According to r2SCAN, Ag3Sn5P6 (I-43m) has an average Bader charge of Ag of 0.13 e, an average Bader charge of Sn of 0.85 e and an average Bader charge of P of -0.78 e. At the r2SCAN level, Co3Se2S2 (C2/m, #12) shows an average Bader volume of Co of 9.9 Å³, an average Bader volume of Se of 21.4 Å³ and an average Bader volume of S of 19.4 Å³. According to r2SCAN, Zr3ScF15 (R-3c, #167) has a magnitude of C_Q(Zr) of 17.3 MHz and a highest nuclear quadrupole resonance frequency of zirconium of 5.16 MHz. According to r2SCAN+rVV10, Ta2TeSe2 (C2/m) has an energy per unit area required to peel a layer from the bulk of 22.9 meV/Å^2, an energy per atom required to isolate a layer from the bulk of 77 meV/atom, a Fermi-level DOS of the isolated layer of 0.39 per eV per atom, a monolayer WF of 5.06 eV and a vertical distance between the top and bottom atoms of a layer of 4.42 Å. According to r2SCAN, UCsO3Br (P21/m, #11) (+2% uniaxial strain along [010]) has a mean atomic volume of 24.6 Å3/atom. According to r2SCAN, CaPd2Si (Pnma) has a distance between the nearest palladium and silicon atoms of 2.48 Å and a distance between the nearest calcium and palladium atoms of 2.92 Å. At the r2SCAN + spin-orbit coupling level, Y2S3 (diyttrium trisulfide) (Pnma, #62) (remark: The undoped crystal's own electrons and holes change the coefficient by 10 μV/K or more up to 10¹⁸ per cm³ at 900 K, and the second set's often at heavier doping and lower temperature too. Those values hang on the gap, and on giving electrons and holes the same relaxation time. r2SCAN usually makes a gap too narrow. HSE06 gives these bands a gap of 1.44 eV) shows an intrinsic σ/τ at 600 K of 0.00027 ×10¹⁸ per Ω m s and an intrinsic σ/τ at 900 K of 0.012 ×10¹⁸ per Ω m s. At the r2SCAN level, Cu10Co4MnSn5S20 (I-4) shows a m*_DOS (electrons) of 1.1 mₑ, an effective density of states for electrons at T = 300 K of 2.8e+19 cm⁻³, a gap to the next-higher conduction band in the same spin channel of 0.01 eV, a hole mass of 2.2 mₑ, a hole density-of-states effective mass of 3.1 mₑ and an effective density of states in the valence band at 300 K of 1.4e+20 cm⁻³. At the r2SCAN level, Ni3Ta16Si4 (P422, #89) shows a computed E_gap of 0.00 eV. According to r2SCAN+SOC, antimony substituting for tellurium (Sb_Te) (site 3 of 3) in a sheet of Zr2HfSe3Te3 (1 in 9) has a D(E) averaged from about 0.4 eV below to about 0.4 eV above E_F of 0.167 states/eV per atom. According to r2SCAN with HSE06's shift, amorphous Sb0.55Te0.17Se0.11S0.17 (remark: a learned potential made the glass; this method failed a lab check: Tauc gap, between like materials) has a computed Tauc band gap of 0.597 eV. According to r2SCAN+U, Nb11FeO12 (I4/mmm, #139) has a magnetic moment of 0.00 μB/atom. At the r2SCAN+rVV10 level, Sb4P6Se18 (P21/c, #14) shows a m_e* of 1.00 mₑ. At the r2SCAN+rVV10 shifted to the HSE06 gap level, AuK2As (Cmcm, #63) shows a computed absorption edge offset above E_g of 0.51 eV, a direct absorption onset at α = 10 μm⁻¹ of 2.30 eV, a 589 nm absorption coefficient due to k-conserving transitions of 1.4 per μm and an ideal solar cell efficiency η (thickness L = 0.5 μm, direct absorption) of 19.7 %. At the rMS-RPBEl level, Sr2GaO4 (I4/mmm) shows a mean atomic volume of 14.2 Å3/atom. According to HSE06 with spin-orbit coupling where it matters, at 300 K, GaZn2AgSe4 (I-42m, #121) has an n-type DOS effective mass m_d* at the HSE06 level of 0.13 mₑ.